Computed values

Calculations on electrons as charge carriers in CuRhO2 [P63/mmc, no. 194] with r2SCAN + spin-orbit coupling (remark: The undoped crystal's own electrons and holes change the coefficient by 10 μV/K or more up to 10¹⁸ per cm³ at 900 K, and the second set's often at heavier doping and lower temperature too. Those values hang on the gap, and on giving electrons and holes the same relaxation time. r2SCAN usually makes a gap too narrow. HSE06 gives these bands a gap of 2.25 eV) yield a thermopower S with 1e+18 carriers/cm³ at 900 K of -515 μV K⁻¹, a thermopower S with 1e+19 carriers/cm³ at 900 K of -528 μV K⁻¹, a thermopower S with 1e+20 carriers/cm³ at 900 K of -339 μV K⁻¹ and a thermopower S with 1e+21 carriers/cm³ at 900 K of -158 μV K⁻¹.